Computed values

1. Ba2Au3In in Fmmm: DFT (r2SCAN) field gradient Vzz (In) 14.6 ×10²¹ V/m², field gradient's asymmetry (In) 0.33, quadrupole coupling size (In) 273 MHz, highest NQR line (In) 45.2 MHz
2. Na2LiGaBr4 in Imma: r²SCAN+rVV10 field gradient Vzz (Li) -0.016 ×10²¹ V/m², field gradient's asymmetry (Li) 0.64, quadrupole coupling size (Li) 0.015 MHz, highest NQR line (Li) 0.008 MHz, field gradient Vzz (Ga) 0.34 ×10²¹ V/m², field gradient's asymmetry (Ga) 0.27
3. Au4Bi in Imma: DFT (r2SCAN) field gradient Vzz (Bi) -13.7 ×10²¹ V/m², quadrupole coupling size (Bi) 139 MHz, highest NQR line (Bi) 23.2 MHz
4. Ti3TaN2 in Cmcm: DFT (r2SCAN) field gradient Vzz (Ta) 26.0 ×10²¹ V/m², field gradient's asymmetry (Ta) 0.68, quadrupole coupling size (Ta) 1992 MHz, highest NQR line (Ta) 406 MHz
5. LaPd4B in P6/mmm: DFT (r2SCAN) field gradient Vzz (B) -0.51 ×10²¹ V/m², field gradient's asymmetry (B) 0.00, quadrupole coupling size (B) 0.501 MHz, highest NQR line (B) 0.251 MHz
6. Ca4PdAg2 in R-3m: DFT (r2SCAN) field gradient Vzz (Pd) -0.40 ×10²¹ V/m², field gradient's asymmetry (Pd) 0.00, quadrupole coupling size (Pd) 6.31 MHz, highest NQR line (Pd) 1.89 MHz, field gradient Vzz (Ag) -1.75 ×10²¹ V/m², field gradient's asymmetry (Ag) 0.00
7. CoPt2Al4 in R-3m: DFT (r2SCAN) field gradient Vzz (Co) 1.37 ×10²¹ V/m², quadrupole coupling size (Co) 13.9 MHz, highest NQR line (Co) 2.98 MHz
8. Ca2Ga2SiO6(OH)2 in I-42m: DFT (r2SCAN) field gradient Vzz (Ca) -1.73 ×10²¹ V/m², field gradient's asymmetry (Ca) 0.66, quadrupole coupling size (Ca) 1.71 MHz, highest NQR line (Ca) 0.349 MHz, field gradient Vzz (Ga) -3.73 ×10²¹ V/m², field gradient's asymmetry (Ga) 0.70
9. V2Ru5As in Pbam: DFT (r2SCAN) field gradient Vzz (V) -2.50 ×10²¹ V/m², field gradient's asymmetry (V) 0.42, quadrupole coupling size (V) 3.14 MHz, highest NQR line (V) 0.660 MHz, field gradient Vzz (As) 8.87 ×10²¹ V/m², field gradient's asymmetry (As) 0.48
10. K5Y2Si4O13F in P21/m: DFT (r2SCAN) field gradient Vzz (F) 3.57 ×10²¹ V/m², field gradient's asymmetry (F) 0.15
11. Ti3Ni12Si in P4/mmm: DFT (r2SCAN) field gradient Vzz (Si) 0.10 ×10²¹ V/m², field gradient's asymmetry (Si) 0.00
12. InAl2Sb3 in Cc: r²SCAN+rVV10 field gradient Vzz (In) 0.67 ×10²¹ V/m², field gradient's asymmetry (In) 0.92, quadrupole coupling size (In) 12.5 MHz, highest NQR line (In) 1.93 MHz
13. RbLi6NbO6 in R-3m: DFT (r2SCAN) field gradient Vzz (O) 0.93 ×10²¹ V/m², field gradient's asymmetry (O) 0.52, quadrupole coupling size (O) 0.575 MHz, highest NQR line (O) 0.165 MHz
14. YMnB in P4/nmm: r²SCAN+rVV10 field gradient Vzz (Y) -7.41 ×10²¹ V/m², field gradient's asymmetry (Y) 0.00, field gradient Vzz (Mn) 4.63 ×10²¹ V/m², field gradient's asymmetry (Mn) 0.00, quadrupole coupling size (Mn) 37.0 MHz, highest NQR line (Mn) 11.1 MHz
15. Hf5Rh4Pd in P4/mmm: DFT (r2SCAN) field gradient Vzz (Pd) 0.98 ×10²¹ V/m², field gradient's asymmetry (Pd) 0.00, quadrupole coupling size (Pd) 15.7 MHz, highest NQR line (Pd) 4.72 MHz
16. AgIr2S4 in Fd-3m: DFT (r2SCAN) field gradient Vzz (Ag) 0.00 ×10²¹ V/m², field gradient Vzz (S) -2.65 ×10²¹ V/m², field gradient's asymmetry (S) 0.00, quadrupole coupling size (S) 4.44 MHz, highest NQR line (S) 2.22 MHz
17. CaAg4In4 in I4/m: DFT (r2SCAN) field gradient Vzz (Ca) -2.17 ×10²¹ V/m², field gradient's asymmetry (Ca) 0.00, quadrupole coupling size (Ca) 2.14 MHz, highest NQR line (Ca) 0.459 MHz, field gradient Vzz (Ag) -4.20 ×10²¹ V/m², field gradient's asymmetry (Ag) 0.05
18. ordered ZnGa2.5Al2.5 in C2/m: DFT (r2SCAN) field gradient Vzz (Zn) -4.50 ×10²¹ V/m², field gradient's asymmetry (Zn) 0.35, quadrupole coupling size (Zn) 13.3 MHz, highest NQR line (Zn) 3.89 MHz
19. La2PtCu4Ge3 in P-4m2: DFT (r2SCAN) field gradient Vzz (La) -1.81 ×10²¹ V/m², field gradient's asymmetry (La) 0.95, quadrupole coupling size (La) 9.01 MHz, highest NQR line (La) 1.74 MHz
20. MnPd2Cu in P4/mmm: DFT (r2SCAN) field gradient Vzz (Mn) -1.02 ×10²¹ V/m², field gradient's asymmetry (Mn) 0.00, quadrupole coupling size (Mn) 8.12 MHz, highest NQR line (Mn) 2.44 MHz, field gradient Vzz (Pd) -4.50 ×10²¹ V/m², field gradient's asymmetry (Pd) 0.82
21. Co3PtAl4 in P4/mmm: DFT (r2SCAN) field gradient Vzz (Al) 0.08 ×10²¹ V/m², quadrupole coupling size (Al) 0.276 MHz, highest NQR line (Al) 0.083 MHz
22. Y2Ti2O5Se2 in I4/mmm: DFT (r2SCAN) field gradient Vzz (Y) 5.29 ×10²¹ V/m², field gradient's asymmetry (Y) 0.00, field gradient Vzz (Ti) 2.52 ×10²¹ V/m², field gradient's asymmetry (Ti) 0.00, quadrupole coupling size (Ti) 15.0 MHz, highest NQR line (Ti) 3.22 MHz
23. CH5FO4PSc in P212121: r²SCAN+rVV10 field gradient Vzz (Sc) 2.38 ×10²¹ V/m², field gradient's asymmetry (Sc) 0.71, quadrupole coupling size (Sc) 12.7 MHz, highest NQR line (Sc) 2.57 MHz, field gradient Vzz (C) 0.27 ×10²¹ V/m², field gradient's asymmetry (C) 0.52
24. Er3Fe2Ge3 in Cmcm: DFT (r2SCAN) field gradient Vzz (Fe) 4.22 ×10²¹ V/m², field gradient's asymmetry (Fe) 0.42